DFT results

monoclinic AsBa₄Bi₂PZn₂ in Cm by DFT (PBEsol) => unit cell volume 651.6 Å³, number of formula units Z 2
LaScP2 in R-3m by DFT (PBEsol) => unit cell volume (hexagonal axes, Z = 3) 266.1 Å³
cubic AuCu₄Er in F-43m by DFT (r2SCAN) => unit cell volume 346.3 Å³, number of atoms in the cell 24
gamma-CuTi by DFT (LDA) => unit cell volume 53.26 Å³, number of atoms in the cell 4